DFT results

| Crystal | Symmetry | Functional | Remark | Result |
|---|---|---|---|---|
| GaIn3PAs3 | Cm | SCAN+rVV10 | - | volume of the unit cell 414.1 Å³; number of formula units Z 2 |
| ZrGeO4 | I41/a | PBEsol | - | volume of the unit cell (24 atoms) 249.8 Å³; volume per atom 10.41 Å³ |
| TaTi5In2 | I4/mmm | HISS | - | volume of the unit cell 286.9 Å³; number of atoms in the cell 16; volume per atom 17.93 Å³ |
| ordered Ba0.5Ca0.5CO3 | P321 | r²SCAN | - | volume of the unit cell 400.5 Å³; number of atoms in the cell 30 |
| Fe3Pt | P4/mmm | r²SCAN | - | volume of the unit cell (Z = 1) 52.28 Å³ |
| rock-salt CrN | Fm-3m | PBE | not the ground state | volume of the unit cell 71.28 Å³; number of formula units Z 4 |
| ThTe4 | I222 | r2SCAN+rVV10 | - | volume of the unit cell (Z = 2) 344.4 Å³ |
| Pt3Se4 | R-3m | r2SCAN+rVV10 | - | volume of the unit cell (hexagonal axes) 419.8 Å³; number of atoms in the cell 21 |
| cubic perovskite TiPbO3 | - | PBE+U | - | volume of the unit cell (5 atoms) 63.77 Å³; volume per atom 12.75 Å³ |
| Ba2ZnTeO6 | Fm-3m | r2SCAN+rVV10 | - | volume of the unit cell (40 atoms) 534.4 Å³; volume per atom 13.36 Å³ |
| In2BaO2 | I41/amd | PBEsol | - | volume of the unit cell 457.6 Å³; number of atoms in the cell 20; volume per atom 22.88 Å³ |
| MgY2GeC | P4/mmm | r²SCAN | - | volume of the unit cell 101.2 Å³; number of atoms in the cell 5; volume per atom 20.23 Å³ |